{"formula": "InVO4", "sg": "C2/m", "xc": "r2SCAN meta-GGA", "conduction-band density-of-states effective mass [m₀]": 8.3, "N_c at room temperature [cm⁻³]": 6e+20, "energy difference between the first and second conduction bands [eV]": 0.08, "m_h* [m₀]": 2.9, "hole DOS effective mass [m₀]": 6.0, "effective density of states in the valence band at room temperature [cm⁻³]": 3.7e+20}
{"formula": "Y₈SnGe₃Te₄", "sg": "No. 166", "xc": "HSE06 hybrid DFT", "calculated energy gap [eV]": 0.0}
{"formula": "Sc₃CP", "sg": "No. 63", "xc": "r2SCAN meta-GGA", "remark": "metallic, and in good metals electrons carry most of the heat", "bulk modulus divided by modulus of rigidity": 1.49, "v_l [km s⁻¹]": 7.81, "transverse wave speed c_T [km s⁻¹]": 4.65, "average sound speed v_avg [km s⁻¹]": 5.15, "T_D [K]": 601, "κ_L,min [W/m-K]": 1.5}
{"formula": "Ga2Al3As5", "sg": "Cm", "case": "-0.8% uniaxial strain along [100]", "xc": "HSE06 hybrid DFT", "calculated direct gap E_g,dir [eV]": 2.152, "strain-induced change in total energy [meV per atom]": 0.614, "σ (uniaxial, tension positive) [GPa]": -1.073}
{"formula": "ordered AlP₀.₆Sb₀.₄", "sg": "No. 160", "case": "-1.5% (10-10) biaxial strain", "xc": "HSE06 hybrid DFT", "V/N [Å^3/atom]": 23}
{"formula": "Hf₂Ti₂Al₃", "sg": "No. 65", "case": "neutral Al-on-Ti antisite, supercell of 28 atoms", "xc": "HSE06 hybrid DFT", "density of electronic states g(E) within roughly 0.4 eV on either side of the Fermi level [states/eV per atom]": 0.429}
{"formula": "Ag₂HgGeTe₄", "sg": "No. 121", "xc": "r2SCAN+rVV10", "λ at the reflectance dip [nm]": 580, "reflectance at the dip [%]": 28}
{"formula": "Mg14ZnAl", "sg": "P4/mmm", "xc": "r2SCAN meta-GGA", "distance between the nearest magnesium and zinc atoms [Å]": 3.03, "nearest-neighbour Mg–Mg distance [Å]": 3.04, "distance between the nearest magnesium and aluminum atoms [Å]": 3.05}
{"formula": "orthorhombic aluminum tungstate", "xc": "r2SCAN meta-GGA", "energy above the convex hull [meV per atom]": 12, "cohesive energy E_c [eV per atom]": 6.43, "ρ [g/cm³]": 5.06, "spin-orbit-corrected formation energy per atom [eV per atom]": -2.585, "experimental value": "density 5080 kg/m³"}
{"formula": "Ba₂PrInSe₅", "sg": "No. 36", "xc": "r2SCAN+rVV10", "hole effective mass along the b axis [m₀]": 0.39, "a-axis hole mass m_h,a [m₀]": 2.2, "hole mass parallel to the c-axis [m₀]": 2.7}
{"formula": "Ba₂Pt₄GaSn₃", "sg": "No. 115", "xc": "r2SCAN meta-GGA", "ε′(633 nm)": -9.5, "imaginary part of the dielectric function at 633 nm": 16}
{"formula": "Zn/a-Al₂O₃ gate stack", "xc": "r2SCAN with HSE06 band edges", "remark": "a learned potential made the glass; doubtful", "p-type barrier height [eV]": 4.47}
{"formula": "La₂YSn₂", "sg": "No. 127", "xc": "r2SCAN meta-GGA", "5d orbital population per La atom (occupied states)": 2.2, "band center ε_5d − E_F of occupied La states [eV]": -1.57, "4f orbital population per La atom (occupied states)": 0.1, "band center ε_4f − E_F of occupied La states [eV]": -1.20, "4d orbital population per Y atom (occupied states)": 1.7, "band center ε_4d − E_F of occupied Y states [eV]": -1.32}
{"formula": "Li₂LaTcN₄", "sg": "No. 31", "xc": "HSE06 hybrid DFT", "calculated E_g^dir [eV]": 2.94, "calculated band-gap energy (incl. SOC) [eV]": 2.85}
{"formula": "Sc₃Se₃S", "sg": "No. 2", "xc": "r2SCAN+rVV10", "ρ [g/cm³]": 4.37, "signed distance to the hull of all other phases (positive above) [meV per atom]": 15, "cohesive energy E_c [eV per atom]": 5.44, "D(E_F) [per eV per atom]": 0.37}
{"formula": "Rb2KGaBi2", "sg": "Ibam", "xc": "r2SCAN+rVV10", "EFG V_zz (Bi) [×10²¹ V/m²]": -60.9, "asymmetry parameter η of the Bi EFG tensor": 0.30, "size of the Bi NMR quadrupolar coupling C_Q [MHz]": 621, "position of the highest-frequency peak in the bismuth NQR spectrum [MHz]": 103}
{"formula": "La5Sn2O12", "sg": "C2/m", "xc": "r2SCAN meta-GGA", "average partial charge on lanthanum by Bader partitioning [e]": 2.17, "average partial charge on tin by Bader partitioning [e]": 2.52, "average partial charge on oxygen by Bader partitioning [e]": -1.32}
{"formula": "LaCuHf2N4", "sg": "Cmcm", "xc": "r2SCAN with spin–orbit coupling", "E_g (r2SCAN+SOC) [eV]": 0.43}
{"formula": "TaC on c-BN(110)", "xc": "r2SCAN meta-GGA", "interfacial energy γ [J/m²]": 4.15}
{"formula": "MgCu2SnS4", "sg": "I-42m", "xc": "DFT (PBEsol)", "ΔH_f [eV per atom]": -0.6}
{"formula": "TaPd₉Ga₂", "sg": "No. 123", "xc": "r2SCAN meta-GGA", "ΔH_f [eV per atom]": -0.5}
{"formula": "Ca2PdIn3", "sg": "P63/mmc", "xc": "r2SCAN meta-GGA", "shear modulus of elasticity [GPa]": 35.2, "elastic modulus [GPa]": 88.4, "Poisson ratio (ν)": 0.25, "ρ [g/cm³]": 6.16, "B [GPa]": 59.7, "A^U": 0.10}
{"formula": "MgTiO3", "sg": "P-1", "xc": "r2SCAN meta-GGA", "elastic tensor component C45 [GPa]": 13.3, "elastic tensor component C46 [GPa]": -2.3, "elastic tensor component C56 [GPa]": -9.8}
{"formula": "U₂Pu₃O₁₀", "sg": "No. 12", "xc": "r2SCAN+U", "depth of the opposite-spin VBM below the overall VBM [eV]": 2.52, "CBM offset between the two spin channels [eV]": 1.24}
{"formula": "Zr₃Cu₃Sn₃H₂", "sg": "No. 189", "xc": "r2SCAN meta-GGA", "shear modulus of elasticity [GPa]": 66, "elastic modulus [GPa]": 168}
{"formula": "YPdCu₂Ga₄", "sg": "No. 166", "xc": "r2SCAN meta-GGA", "N(E_F) [per eV per atom]": 0.33}
{"formula": "BaMoPO₆", "sg": "No. 149", "xc": "SCAN", "remark": "doubtful: it includes the strain energy of another functional's geometry", "ΔH_f [eV per atom]": -2.5}
{"formula": "Ba₂V₃F₁₂", "sg": "No. 2", "xc": "r2SCAN+U", "distance between the nearest vanadium and fluorine atoms [Å]": 1.91, "distance between the nearest barium and fluorine atoms [Å]": 2.65}
{"formula": "CuAlGeS₄", "sg": "No. 82", "case": "Sb atom occupying a Ge lattice site, Δμ at the growth limit of lowest defect ΔH_f", "xc": "r2SCAN with HSE06 band edges", "formation energy with the Fermi level at midgap [eV]": 1.31}
{"formula": "Ba₃SrGe₂S₈", "sg": "No. 6", "xc": "SG4", "V/N [Å^3/atom]": 26}
{"formula": "KNaTeO₃·3H₂O", "sg": "No. 159", "xc": "r2SCAN meta-GGA", "mean Bader atomic volume of potassium [Å^3]": 18.9, "mean Bader atomic volume of sodium [Å^3]": 8.5, "mean Bader atomic volume of hydrogen [Å^3]": 1.6, "mean Bader atomic volume of tellurium [Å^3]": 21.8, "mean Bader atomic volume of oxygen [Å^3]": 17.3}
{"formula": "Co₃Ni", "sg": "No. 187", "xc": "WC", "remark": "doubtful: differences from other cells or methods may come from unequal k-meshes, smearings or other settings", "MAE per atom (> 0 for easy axis) [meV per atom]": 0.017, "K_u [MJ/m³]": 0.262}